Calculated properties

Q: What does r2SCAN give for Zr4PtAu3 in Cm?
A: The distance to the convex hull is 25 meV/atom, the crystal binding energy relative to isolated atoms is 5.56 eV per atom, the density of states at the Fermi level is 0.76 per eV per atom, the unrenormalized Sommerfeld coefficient γ0 is 14.40 mJ/(mol K²), the volumetric mass density is 11.89 g/cm3 and the formation energy with SOC is -0.767 eV per atom.

Task: estimate the a learned potential, harmonic, on a structure that the potential relaxed and DFT didn't result for CaBe8N6 in C2/m.
Answer: edge ratio ν_high/ν_low of the lowest-lying vibrational band gap predicted by an ML potential (1 for a gapless spectrum) 1, EZP (ML potential) 109.4 meV/atom and vibrational entropy at 298 K from a machine-learning potential 126 J/(mol K)

Task: estimate the r2SCAN+rVV10 result for CuAu2GeTe4 in I-4.
Answer: distance to the convex hull 55 meV/atom, crystal binding energy relative to isolated atoms 3.27 eV per atom, density of states at the Fermi level 0.45 per eV per atom, unrenormalized Sommerfeld coefficient γ0 8.48 mJ/(mol K²), volumetric mass density 7.64 g/cm3 and formation energy with SOC -0.031 eV per atom

Q: What does r2SCAN give for Li8AuIn2 in R-3m?
A: The distance to the convex hull is 9 meV/atom, the crystal binding energy relative to isolated atoms is 2.23 eV per atom, the density of states at the Fermi level is 0.30 per eV per atom, the unrenormalized Sommerfeld coefficient γ0 is 7.8 mJ/(mol K²), the volumetric mass density is 4.21 g/cm3 and the formation energy with SOC is -0.341 eV per atom.

Q: What does r2SCAN give for Pa2U2Se7 in Imm2?
A: The distance to the convex hull is 14 meV/atom, the crystal binding energy relative to isolated atoms is 5.41 eV per atom, the density of states at the Fermi level is 0.23 per eV per atom, the unrenormalized Sommerfeld coefficient γ0 is 6.1 mJ/(mol K²), the volumetric mass density is 8.91 g/cm3 and the formation energy with SOC is -1.635 eV per atom.

Task: estimate the r2SCAN result for MgPd2In6 in C2/m.
Answer: distance to the convex hull 25 meV/atom, crystal binding energy relative to isolated atoms 3.05 eV per atom, density of states at the Fermi level 0.39 per eV per atom, unrenormalized Sommerfeld coefficient γ0 8.19 mJ/(mol K²) and volumetric mass density 7.73 g/cm3

Task: estimate the r2SCAN result for Y2Cu2Ge3 in Cmcm.
Answer: distance to the convex hull 12 meV/atom, crystal binding energy relative to isolated atoms 4.63 eV per atom, density of states at the Fermi level 0.22 per eV per atom, unrenormalized Sommerfeld coefficient γ0 3.57 mJ/(mol K²) and volumetric mass density 6.83 g/cm3

Task: estimate the r2SCAN result for Ni9ZnAs2 in I4/mmm.
Answer: distance to the convex hull 63 meV/atom, crystal binding energy relative to isolated atoms 4.20 eV per atom, density of states at the Fermi level 0.59 per eV per atom, unrenormalized Sommerfeld coefficient γ0 16.8 mJ/(mol K²) and volumetric mass density 9.23 g/cm3

Task: estimate the r2SCAN result for TiSn9O20 in C2/m.
Answer: CV at 50 K 63 J/(mol K), CV at 100 K 207 J/(mol K), CV at 200 K 426 J/(mol K), CV at 298 K 552 J/(mol K), CV at 600 K 687 J/(mol K) and CV at 1000 K 726 J/(mol K)

Q: What does PBEsol+DMFT give for ScVSb in Pnma?
A: The Sommerfeld coefficient is 6.438 mJ/(mol K²).

Task: estimate the a learned potential, harmonic, on a structure that the potential relaxed and DFT didn't result for Ba2MgWO6 in Fm-3m (element: Mg).
Answer: edge ratio ν_high/ν_low of the lowest-lying vibrational band gap predicted by an ML potential (1 for a gapless spectrum) 1.08, EZP (ML potential) 61.2 meV/atom, vibrational entropy at 298 K from a machine-learning potential 216 J/(mol K), average vibrational frequency of Mg from a machine-learning potential 309 1/cm and 1D u_rms (Mg, 298 K, ML potential) 0.070 angstrom

Task: estimate the r2SCAN+U result for Sr4FeNbO8 in Cmmm.
Answer: S_vib(50 K) 28 J/(mol K), S_vib(100 K) 101 J/(mol K), S_vib(200 K) 239 J/(mol K), S_vib(298 K) 347 J/(mol K), S_vib(600 K) 567 J/(mol K) and S_vib(1000 K) 739 J/(mol K)

Task: estimate the PBEsol result for ZrCu2In in Fm-3m.
Answer: frequency of the lowest Γ-point optical mode (negative values denote imaginary frequencies) 135.3 1/cm, coefficient of linear expansion at 300 K averaged over the three principal axes 12.20 ×10⁻⁶ K⁻¹, overall Grueneisen parameter (T = 300 K) 1.932, Cp (300 K) 98.76 J/(mol K) and standard entropy at 298.15 K 149.56 J/(mol K)

Q: What does r2SCAN give for WMo5 in C2/m?
A: The distance to the convex hull is 3 meV/atom, the crystal binding energy relative to isolated atoms is 6.02 eV per atom, the density of states at the Fermi level is 0.51 per eV per atom, the unrenormalized Sommerfeld coefficient γ0 is 7.20 mJ/(mol K²), the volumetric mass density is 11.71 g/cm3 and the formation energy with SOC is 0.005 eV per atom.

Task: estimate the PBEsol result for NiCu2Pt in P4/mmm.
Answer: frequency of the lowest Γ-point optical mode (negative values denote imaginary frequencies) 142.2 1/cm, coefficient of linear expansion at 300 K averaged over the three principal axes 10.90 ×10⁻⁶ K⁻¹, overall Grueneisen parameter (T = 300 K) 2.084, Cp (300 K) 98.80 J/(mol K) and standard entropy at 298.15 K 132.88 J/(mol K)

Q: What does r2SCAN give for Ba2Pt6SiB in R-3m?
A: The distance to the convex hull is 46 meV/atom, the crystal binding energy relative to isolated atoms is 5.67 eV per atom, the density of states at the Fermi level is 0.33 per eV per atom, the unrenormalized Sommerfeld coefficient γ0 is 7.7 mJ/(mol K²), the volumetric mass density is 12.91 g/cm3 and the formation energy with SOC is -0.725 eV per atom.

Task: estimate the r2SCAN result for YZrCu2Ga2 in P-6m2.
Answer: distance to the convex hull 0.0 meV/atom, crystal binding energy relative to isolated atoms 4.43 eV per atom, density of states at the Fermi level 0.38 per eV per atom, unrenormalized Sommerfeld coefficient γ0 5.40 mJ/(mol K²) and volumetric mass density 6.91 g/cm3

Q: What does PBEsol+DMFT give for Hf3NbAg4Ge8 in I4mm?
A: The Sommerfeld coefficient is 10.75 mJ/(mol K²).

Task: estimate the PBEsol+DMFT result for CrRh in Pmma.
Answer: Sommerfeld coefficient 6.784 mJ/(mol K²)

Task: estimate the r2SCAN result for AcIrAsO in P4/nmm.
Answer: distance to the convex hull 0.0 meV/atom, crystal binding energy relative to isolated atoms 6.10 eV per atom, density of states at the Fermi level 0.30 per eV per atom, unrenormalized Sommerfeld coefficient γ0 2.80 mJ/(mol K²), volumetric mass density 10.92 g/cm3 and formation energy with SOC -1.997 eV per atom

Q: What does r2SCAN give for VNiRh6 in I4/mmm?
A: The distance to the convex hull is 27 meV/atom, the crystal binding energy relative to isolated atoms is 5.44 eV per atom, the density of states at the Fermi level is 1.11 per eV per atom, the unrenormalized Sommerfeld coefficient γ0 is 20.96 mJ/(mol K²) and the volumetric mass density is 11.44 g/cm3.

Task: estimate the PBEsol+DMFT result for FeIr3 in Pm-3m.
Answer: Sommerfeld coefficient 14.396 mJ/(mol K²)

Task: estimate the r2SCAN result for RhP in Pnma.
Answer: distance to the convex hull 104 meV/atom, crystal binding energy relative to isolated atoms 5.10 eV per atom, density of states at the Fermi level 0.41 per eV per atom, unrenormalized Sommerfeld coefficient γ0 1.92 mJ/(mol K²) and volumetric mass density 7.98 g/cm3

Task: estimate the r2SCAN result for Y5Rh2Pd in I4/mcm.
Answer: distance to the convex hull 29 meV/atom, crystal binding energy relative to isolated atoms 5.15 eV per atom, density of states at the Fermi level 0.83 per eV per atom, unrenormalized Sommerfeld coefficient γ0 15.76 mJ/(mol K²) and volumetric mass density 6.52 g/cm3

Task: estimate the PBEsol result for TlAu2Sb in R-3m.
Answer: frequency of the lowest Γ-point optical mode (negative values denote imaginary frequencies) 72.14 1/cm, coefficient of linear expansion at 300 K averaged over the three principal axes 16.32 ×10⁻⁶ K⁻¹, overall Grueneisen parameter (T = 300 K) 1.830, Cp (300 K) 102.48 J/(mol K) and standard entropy at 298.15 K 217.24 J/(mol K)

Task: estimate the r2SCAN result for ScZrAu2Ga2 in P-6m2.
Answer: distance to the convex hull 35 meV/atom, crystal binding energy relative to isolated atoms 4.43 eV per atom, density of states at the Fermi level 0.63 per eV per atom, unrenormalized Sommerfeld coefficient γ0 8.82 mJ/(mol K²), volumetric mass density 10.09 g/cm3 and formation energy with SOC -0.753 eV per atom

Q: What does PBEsol+DMFT give for Ti4ZnInO2 in P-6m2 (+2.4% biaxial strain in the (10-10) plane)?
A: The Sommerfeld coefficient is 22.200 mJ/(mol K²).

Task: estimate the r2SCAN result for NiPd2Zn4 in I4/mmm.
Answer: distance to the convex hull 76 meV/atom, crystal binding energy relative to isolated atoms 3.04 eV per atom, density of states at the Fermi level 0.36 per eV per atom, unrenormalized Sommerfeld coefficient γ0 5.88 mJ/(mol K²) and volumetric mass density 8.87 g/cm3

Task: estimate the r2SCAN result for Ti3As in P42/n.
Answer: distance to the convex hull 0.0 meV/atom, crystal binding energy relative to isolated atoms 4.97 eV per atom, density of states at the Fermi level 0.60 per eV per atom, unrenormalized Sommerfeld coefficient γ0 5.60 mJ/(mol K²) and volumetric mass density 5.53 g/cm3

Q: What does r2SCAN, harmonic give for BaMgF4 in Cmc21?
A: The r2SCAN ratio of the top to the bottom of the first phonon gap (1 if gapless) is 1.02, the r2SCAN zero-point vibrational energy is 46.9 meV/atom and the vibrational entropy S_vib at 298 K (r2SCAN) is 157.2 J/(mol K).

Q: What does PBEsol+DMFT give for VPtSe4 in C2/m?
A: The Sommerfeld coefficient is 37.500 mJ/(mol K²).

Q: What does PBEsol+DMFT give for Zr2NbCN2(001) surface in I4/mmm (13.7 Å film)?
A: The Sommerfeld coefficient is 3.990 mJ/(mol K²).